Calculated properties

Q: What does DFT (PBE) give for B₄InTi₃ (space group P6̄m2)?
A: The magnetic moment per formula unit is 0.00 μB.

Q: What does HSE06 hybrid DFT give for SnTcO4 (space group I41md)?
A: The magnetic moment per formula unit is 0.00 μB.

Task: estimate the r²SCAN+D4 result for ClGaTe₃Ti (space group P3̄m1).
Answer: magnetic moment per formula unit 0.00 μB

Q: What does DFT (PBE) give for In₄Sr (space group I4/mmm)?
A: The magnetic moment per formula unit is 0.00 μB.

Task: estimate the r2SCAN meta-GGA result for SrP (space group P-62m).
Answer: magnetic moment per formula unit 0.00 μB

Q: What does optB86b-vdW give for S₆SbTa₂Tc (space group C2/m)?
A: The magnetic moment per formula unit is 0.00 μB.

Task: estimate the r2SCAN meta-GGA result for CdIn5S8 (space group F-43m).
Answer: magnetic moment per formula unit 0.00 μB

Q: What does r2SCAN meta-GGA give for Br₅HfITi (space group Cm) (remark: another spin order may be lower)?
A: The magnetic moment per formula unit is 1.99 μB.

Task: estimate the r²SCAN+rVV10 result for Rb2HgF4 (space group I4/mmm).
Answer: magnetic moment per formula unit 0.00 μB

Q: What does r2SCAN meta-GGA give for Ba₇O₂₄Ta₈ (space group I4/mmm)?
A: The magnetic moment per formula unit is 0.00 μB.

Q: What does r²SCAN+U give for MnO₂ (space group Pbcn)?
A: The magnetic moment per formula unit is 0.00 μB.

Task: estimate the r2SCAN meta-GGA result for AsCMnNa₃O₇ (space group P2₁/m) (remark: another spin order may be lower).
Answer: magnetic moment per formula unit 5.00 μB

Task: estimate the DFT (PBEsol) result for CoFeMnNi (space group I4̄m2) (remark: doubtful; another spin order may be lower).
Answer: magnetic moment per formula unit 0.97 μB

Q: What does r²SCAN+rVV10 give for Nb₄O₅ (space group Cmmm)?
A: The magnetic moment per formula unit is 0.00 μB.

Task: estimate the TASK result for Fe₂MnZn (space group P4/mmm).
Answer: magnetic moment per formula unit 4.66 μB

Task: estimate the r2SCAN meta-GGA result for SrVRh2 (space group P4/mmm).
Answer: magnetic moment per formula unit 0.74 μB

Task: estimate the r2SCAN meta-GGA result for NaNi2TeO6 (space group C2).
Answer: magnetic moment per formula unit 0.00 μB

Task: estimate the r²SCAN+rVV10 result for CeO₄Th (space group P6₃mc).
Answer: magnetic moment per formula unit 0.00 μB

Task: estimate the r2SCAN meta-GGA result for Si₄TaW (space group Cmmm).
Answer: magnetic moment per formula unit 0.00 μB

Q: What does r²SCAN+rVV10 give for CdCl₃Tl (space group Cmcm)?
A: The magnetic moment per formula unit is 0.00 μB.

Q: What does rVV10 give for InIr₂U₂ (space group P4/mbm) (remark: other calculations of this phase find no net moment)?
A: The magnetic moment per formula unit is 2.99 μB.

Task: estimate the HSE06 hybrid DFT result for AuCrO₂ (space group P6₃/mmc) (remark: not the ground state).
Answer: magnetic moment per formula unit 3.0 μB

Task: estimate the DFT-LDA result for K2NiF4-type La₂NiO₄ (remark: other calculations of this phase find no net moment).
Answer: magnetic moment per formula unit 0.80 μB

Task: estimate the r²SCAN+U result for NiO₆TiY₂ (space group P2₁/c).
Answer: magnetic moment per formula unit 0.00 μB